Ag2ZnSiS4 (Pc); DFT (r2SCAN); electron-phonon contribution to the band gap temperature coefficient at 300 K (fixed lattice) -0.35 meV/K; explicit (electron-phonon) part of the zero-point shift of E_g -102 meV; phonon-induced band gap shift at 300 K (fixed lattice, including zero-point motion) -168 meV
hexagonal Mg3BN3, N-on-B antisite, at the chemical potential limit most favorable to the defect; r2SCAN with HSE06 band edges; defect formation energy at mid-gap 3.78 eV